* monoclinic Na3Mg2SbO6 [C2/m]: DFT (r2SCAN) unit cell volume 263.3 Å³, number of atoms in the cell 24, volume per atom 10.97 Å³
* KCrSbO6 [P2/c]: DFT (r2SCAN) cell volume 286.6 Å³, number of atoms in the cell 18
* rhombohedral Zr2Ti3Ir [R-3m]: HISS unit cell volume (hexagonal axes) 328.5 Å³, number of formula units Z 3, volume per atom 18.25 Å³
* tetragonal Nb4TiC4 [I4/m]: MACE-MPA-0 (machine-learned potential) unit cell volume (18 atoms) 220.9 Å³